[PET-MAD-S 1.6 (machine-learned potential)] HfZrCN (space group P3m1): cell volume V (Z = 1) = 49.10 Å³
[DFT-PBEsol] Rb2PdF5 (space group P4/mmm): cell volume V (8 atoms) = 154.0 Å³
[GFN1-xTB (tight binding)] ScB₄As₅ (space group R3m): cell volume V (hexagonal axes) = 402.7 Å³, number of atoms in the cell = 30
[r2SCAN+rVV10] C₆H₁₀N₂₀O₆ (space group P-1): cell volume V (42 atoms) = 399.4 Å³, volume per atom = 9.510 Å³
[DFT-r2SCAN] B2 MoAl: cell volume V = 30.10 Å³, number of formula units Z = 1
[PET-OMAD-S (machine-learned potential)] anatase (titanium dioxide): cell volume V = 135.5 Å³, number of formula units Z = 4
[r2SCAN+D4] Zr4N3Cl2 (space group P-3m1): cell volume V = 136.4 Å³, number of atoms in the cell = 9
[vdW-DF-cx] BaSrHfTiO6 (space group Pmmm): cell volume V = 132.4 Å³, number of atoms in the cell = 10, volume per atom = 13.24 Å³
[r2SCAN+D3(BJ)] Ca2AgAs (space group Fm-3m): cell volume V (16 atoms) = 374.4 Å³
[DFT-r2SCAN] Ba₅SrPd (space group Immm): cell volume V (Z = 2) = 800.2 Å³
[PET-MAD-S 1.6 (machine-learned potential)] A15 V₃Sn: cell volume V = 119.7 Å³, number of atoms in the cell = 8
[vdW-DF3-opt1] NaCd₂GaO₄ (space group I-42m): cell volume V (Z = 2) = 230.9 Å³, volume per atom = 14.43 Å³
[HSE12] Hf₃ScN (space group Cmcm): cell volume V = 372.6 Å³, number of atoms in the cell = 20
[DFT-r2SCAN] AuIn (space group Pm-3m): cell volume V = 41.29 Å³, number of atoms in the cell = 2
[r2SCAN+D4] NaInBr₄ (space group P3m1): cell volume V (Z = 1) = 165.5 Å³
[HSE12s] NaScTe₂ (space group P6₃/mmc): cell volume V (8 atoms) = 234.5 Å³, volume per atom = 29.31 Å³
[DFT-r2SCAN] Mg₂Al₃InO₈ (space group Cm): cell volume V = 260.0 Å³, number of formula units Z = 2
[DFT-r2SCAN] Au2AgGa (space group P21/c): cell volume V (Z = 4) = 277.0 Å³
[DFT-r2SCAN] Ta3V3Sn2 (space group Pmm2): cell volume V = 136.6 Å³, number of atoms in the cell = 8, volume per atom = 17.08 Å³
[DFT-r2SCAN] RhPtSi (space group P4/nmm): cell volume V = 88.98 Å³, number of atoms in the cell = 6
[r2SCAN+D3(BJ)-ATM] Ca₃Ti₂O₇ (space group I4/mmm): cell volume V (Z = 2) = 285.4 Å³
[DFT-r2SCAN] bismuth antimonate (BiSbO₄) (space group Cmcm): cell volume V (24 atoms) = 327.8 Å³
[vdW-DF] HfTi₂Ni₂Si₃ (space group Pm): cell volume V (Z = 1) = 122.9 Å³
[DFT-r2SCAN] Ga₃Al₇Se₁₅ (space group Cc): cell volume V = 2520 Å³, number of formula units Z = 4, volume per atom = 25.20 Å³